Calculated properties

crystal  symmetry  case  functional  remark  result
Na2TeO4  Pbcn, #60  electrons as charge carriers  HSE06 + spin-orbit coupling  -  absolute Seebeck coefficient S(T = 300 K) at doping level N = 1e+18 cm⁻³ -408 uV/K; absolute Seebeck coefficient S(T = 300 K) at doping level N = 1e+19 cm⁻³ -217 uV/K; absolute Seebeck coefficient S(T = 300 K) at doping level N = 1e+20 cm⁻³ -76 uV/K
Sr4BaS5  Immm, #71  valence-band holes  r²SCAN + spin-orbit coupling  -  absolute Seebeck coefficient S(T = 300 K) at doping level N = 1e+18 cm⁻³ 566 uV/K; absolute Seebeck coefficient S(T = 300 K) at doping level N = 1e+19 cm⁻³ 372 uV/K; absolute Seebeck coefficient S(T = 300 K) at doping level N = 1e+20 cm⁻³ 200 uV/K; absolute Seebeck coefficient S(T = 300 K) at doping level N = 1e+21 cm⁻³ 93 uV/K
MoLi4O5  P-1, #2  electrons as charge carriers  HSE06 + spin-orbit coupling  -  absolute Seebeck coefficient S(T = 300 K) at doping level N = 1e+18 cm⁻³ -722 uV/K; absolute Seebeck coefficient S(T = 300 K) at doping level N = 1e+19 cm⁻³ -524 uV/K; absolute Seebeck coefficient S(T = 300 K) at doping level N = 1e+20 cm⁻³ -327 uV/K; absolute Seebeck coefficient S(T = 300 K) at doping level N = 1e+21 cm⁻³ -140 uV/K
RhPrGe3  I4mm, #107  valence-band holes  HSE06  -  absolute Seebeck coefficient S(T = 300 K) at doping level N = 1e+18 cm⁻³ 0 uV/K; absolute Seebeck coefficient S(T = 300 K) at doping level N = 1e+19 cm⁻³ 0 uV/K; absolute Seebeck coefficient S(T = 300 K) at doping level N = 1e+20 cm⁻³ 0 uV/K; absolute Seebeck coefficient S(T = 300 K) at doping level N = 1e+21 cm⁻³ 1 uV/K
LiH2PO4  Pna21, #33  valence-band holes  r²SCAN + spin-orbit coupling  The holes are so heavy that they may hop rather than move in bands, which the calculation assumes  absolute Seebeck coefficient S(T = 300 K) at doping level N = 1e+18 cm⁻³ 780 uV/K; absolute Seebeck coefficient S(T = 300 K) at doping level N = 1e+19 cm⁻³ 582 uV/K; absolute Seebeck coefficient S(T = 300 K) at doping level N = 1e+20 cm⁻³ 383 uV/K; absolute Seebeck coefficient S(T = 300 K) at doping level N = 1e+21 cm⁻³ 185 uV/K
chalcopyrite CdSiSb2  -  electrons as charge carriers  HSE06 + spin-orbit coupling  -  absolute Seebeck coefficient S(T = 300 K) at doping level N = 1e+18 cm⁻³ -172 uV/K; absolute Seebeck coefficient S(T = 300 K) at doping level N = 1e+19 cm⁻³ -131 uV/K; absolute Seebeck coefficient S(T = 300 K) at doping level N = 1e+20 cm⁻³ -97 uV/K
GeSiS4  I-4, #82  valence-band holes  r²SCAN + spin-orbit coupling  -  absolute Seebeck coefficient S(T = 300 K) at doping level N = 1e+18 cm⁻³ 666 uV/K; absolute Seebeck coefficient S(T = 300 K) at doping level N = 1e+19 cm⁻³ 468 uV/K; absolute Seebeck coefficient S(T = 300 K) at doping level N = 1e+20 cm⁻³ 278 uV/K; absolute Seebeck coefficient S(T = 300 K) at doping level N = 1e+21 cm⁻³ 128 uV/K
SnO  Pmn21, #31  valence-band holes  r²SCAN + spin-orbit coupling  -  absolute Seebeck coefficient S(T = 300 K) at doping level N = 1e+18 cm⁻³ 544 uV/K; absolute Seebeck coefficient S(T = 300 K) at doping level N = 1e+19 cm⁻³ 347 uV/K; absolute Seebeck coefficient S(T = 300 K) at doping level N = 1e+20 cm⁻³ 159 uV/K; absolute Seebeck coefficient S(T = 300 K) at doping level N = 1e+21 cm⁻³ 41 uV/K